formula	space group	method	result
TeSe	P4/mmm	DFT (PBEsol)	cell volume V (2 atoms) 52.39 Å³
NiAuSb4	P4/mmm	TM	cell volume V (6 atoms) 139.4 Å³
CaTaIr	P4/nmm	r2SCAN meta-GGA	cell volume V (6 atoms) 140.7 Å³
ordered Sn0.25Ge0.75	R3m	r2SCAN meta-GGA	cell volume V (hexagonal axes, 12 atoms) 310.3 Å³
CaAu5Si2	Immm	DFT (PBEsol)	cell volume V (16 atoms) 297.1 Å³
YAlCO	R-3m	MACE-MPA-0 (machine-learned potential)	cell volume V (hexagonal axes) 325.9 Å³; number of formula units Z 6
MgZnSSe	Cc	PET-OMAD-S (machine-learned potential)	cell volume V (16 atoms) 359.3 Å³
Mn2FeCo3Si6	C2/m	PET-OMat-S (machine-learned potential)	cell volume V (24 atoms) 256.5 Å³
ordered Sc0.75Al0.25N	R-3m	MACE-MPA-0 (machine-learned potential)	cell volume V (hexagonal axes, 24 atoms) 257.9 Å³
CsCuFe2Se3S	Pc	r2SCAN meta-GGA	cell volume V 463.8 Å³; number of formula units Z 2; volume per atom 28.99 Å³
ReO3-type WO3	-	DFT-LDA	cell volume V 54.21 Å³; number of formula units Z 1
NaCl-type InAs	-	WC	cell volume V (8 atoms) 180.4 Å³
GaTeF	Cmce	r2SCAN+rVV10	cell volume V 635.0 Å³; number of formula units Z 8; volume per atom 26.46 Å³
TiW	P4/nmm	rSCAN	cell volume V 64.73 Å³; number of formula units Z 2
Mg2SeBr2	P-3m1	r2SCAN+rVV10	cell volume V 120.3 Å³; number of atoms in the cell 5
Ag2GaBO4	I-4	DFT-LDA	cell volume V (16 atoms) 172.3 Å³
Li2HgGeTe2S2	C2	r2SCAN meta-GGA	cell volume V (Z = 2) 419.2 Å³
Sr3CrO5	P4/ncc	r2SCAN meta-GGA	cell volume V 550.8 Å³; number of formula units Z 4; volume per atom 15.30 Å³
Na2S2O6	P-31m	r2SCAN meta-GGA	cell volume V 136.6 Å³; number of formula units Z 1; volume per atom 13.66 Å³
Ag2CuSn	Pmmm	BEEF-vdW	cell volume V (Z = 1) 74.15 Å³; volume per atom 18.54 Å³
ZrTe2	P6_3/mmc	PBE+D3(BJ)	cell volume V (6 atoms) 176.9 Å³
Sb14B19N19Te14S7	P3	r2SCAN+rVV10	cell volume V 1454 Å³; number of formula units Z 1
BaMg2As2	I4/mmm	OFR2	cell volume V (10 atoms) 249.8 Å³
HfTiP	P-62m	DFT (PBEsol)	cell volume V (Z = 3) 141.1 Å³